With r²SCAN, we obtain for Cu2SiS3 (Imm2) a lowest Γ-point phonon frequency excluding acoustic modes (imaginary reported as negative) of 73.28 cm⁻¹.
With r²SCAN, we obtain for MgFeO<sub>4</sub> (Cmcm) an average volume per atom of 11.9 Å³ per atom.
Calculations on Nb6InSn (Pm-3) with PBEsol yield an average volume per atom of 18.2 Å³ per atom.
Calculations on Tl substituting for In (site 1 of 4) in In4Ga4Se7Te (P1) (1 in 8) with r2SCAN+D3(BJ) yield a substitution energy E<sub>sub</sub> of 0.80 eV.
With r²SCAN, we obtain for Mg8CuAuO10 (P4/m) an average volume per atom of 9.7 Å³ per atom.
With r²SCAN, we obtain for the amorphous SiO<sub>2</sub>/HfO<sub>2</sub> interface modified by an oxide layer of 50 at.% Ga and 50 at.% Zr on a cation basis (remark: a learned potential made the glass) a threshold-voltage change (ΔV<sub>TH</sub>) of 0.006 V, an added stack thickness Δt of 2.36 angstrom and an energy per cation relative to the crystalline oxide of 0.390 eV.
With SCAN, we obtain for Hf2SnAs3 (P-4m2) a density of electronic states g(E) within roughly 0.2 eV on either side of the Fermi level of 0.281 states/eV per atom.
Calculations on Ba2ZnSi2O7 (C2/c) with r2SCAN+rVV10 yield a ΔE<sub>f</sub> of -3.04 eV atom⁻¹.